First-principles data

## orthorhombic WP2
DFT-r2SCAN results
Tc with μ* = 0.10: 0.00 K
Tc with μ* = 0.16: 0.00 K

## RuPbCl6 (C2/m)
r2SCAN+rVV10 results
electron effective mass for density of states calculations: 15 m_e
conduction band effective density of states N_c at 300 K: 1.5e+21 per cm³
E(next same-spin CB) − E(lowest CB): 0.00 eV
hole effective mass m_p*: 15 m_e
valence-band density-of-states effective mass: 14 m_e
valence-band effective DOS at 300 K: 1.3e+21 per cm³

## Fe2LiKSi4O12 (C2/m)
r2SCAN+U results
maximum atomic magnetic moment μ_max: 3.86 μ_B
magnetisation μ_0M: 0.00 T
E(lowest non-FM order) − E(FM): -0.6 meV per magnetic atom

## InZr6Si (Pm-3)
SevenNet-l3i5 (machine-learned potential) results
atomic volume: 21.0 Å^3/atom

## Ga6Ba2O11 (Pnnm), point defect O_i
DFT-HSE06 results
remark: further charges may be stable
(0/−2) CTL above the VBM: 2.79 eV
(0/−2) CTL below the CBM: 1.75 eV

## TlNaCsBr3 (P21/m)
r2SCAN+rVV10 results
electron effective mass for density of states calculations: 1.7 m_e
conduction band effective density of states N_c at 300 K: 5.4e+19 per cm³
energy of the next conduction band above the lowest one: 0.04 eV
hole effective mass m_p*: 3.4 m_e
valence-band density-of-states effective mass: 5.7 m_e
valence-band effective DOS at 300 K: 3.4e+20 per cm³

## Bi2Mg2NaK (P4mm), point defect Te_Bi (site 1 of 2), substituted fraction x = 1/8
AM05 results
ΔE_sub: -0.35 eV

## monoclinic Cu6Sn5(001) on a cubic Cu(110) substrate, lattice match 4
r2SCAN+rVV10 results
interface separation energy: 2.69 J/m^2
shortest nearest-neighbour distance across the interface: 2.36 Å
contact potential difference Φ(film) − Φ(substrate): -0.0460 eV

## HgRuZr2 (P4/mmm)
DFT-HSE06 results
remark: without LO-TO splitting
top zone-centre optical mode: 228 1/cm

## alpha-BaZrP2O8 (C2/m)
DFT-r2SCAN results
low-frequency dielectric constant: 13.6

## C16H18Au2Cl2S2 (P21/c)
r2SCAN+rVV10 results
mean net atomic charge of Au from Bader analysis: 0.21 e
mean net atomic charge of C from Bader analysis: -0.05 e
mean net atomic charge of H from Bader analysis: 0.06 e
mean net atomic charge of S from Bader analysis: 0.14 e
mean net atomic charge of Cl from Bader analysis: -0.53 e

## AuAg2MgY4 (R-3m)
DFT-r2SCAN results
atomic volume: 24.4 Å^3/atom

## Ir3ZnAl2 (P4/mmm)
DFT-r2SCAN results
Bader volume averaged over Ir sites: 20.9 Å³
Bader volume averaged over Zn sites: 9.6 Å³
Bader volume averaged over Al sites: 4.1 Å³

## Zn15Au2Sc2 (R-3m)
DFT-r2SCAN results
shortest Zn–Zn distance: 2.47 Å
shortest Au–Zn bond length: 2.64 Å
shortest Sc–Au bond length: 2.94 Å

## HfB12 (Fm-3m), (110) surface, ending in HfB2 over 5 B
DFT-r2SCAN results
WF: 4.38 eV

## BiSbSSe2 (P2/m)
PET-OMat-S+D3(BJ) (machine-learned potential) results
formation energy per atom: -0.37 eV/atom

## Cs2CuF6 (I4/mmm), (112) surface, ending in 2 F over Cs2CuF2, from the bulk band edges
DFT-HSE06 results
CBM depth below vacuum: 7.35 eV

## Sc2H2FBr3 (P3m1), applied [11-20]–[0001] shear of +6.75%
evGW@r2SCAN results
calculated E_g: 5.78 eV

## Y2In on diamond(110)
r2SCAN with HSE06 band edges results
remark: this method failed its lab check
Φ_Bn: 4.24 eV
Φ_Bp: 1.06 eV

## NbPt2/BAs(001) stack
DFT-r2SCAN results
interface energy per unit area: 1.22 J/m^2

## Co3La5 (P-1)
DFT-r2SCAN results
magnetization M: 0.00 μB per atom

## Ti3HfC2 (P-3m1)
DFT-r2SCAN results
ε_2^inter(3 eV): 13
ε_2^inter(5 eV): 11

## Fe7Sc3B2 (P63/mmc)
phonons alone in PBEsol, with the spins held in order, at 300 K results
resistivity due to electron-phonon scattering at 300 K: 49.70 μΩ cm
phonon-limited electron mean free path at 300 K: 3.4 nm

## AuAg2Ba (R3m)
DFT-r2SCAN results
elastic tensor component C11: 92.7 GPa
elastic tensor component C12: 45.5 GPa
elastic tensor component C13: 27.1 GPa
elastic tensor component C33: 65.1 GPa
elastic tensor component C44: 16.7 GPa
elastic tensor component C14: 7.9 GPa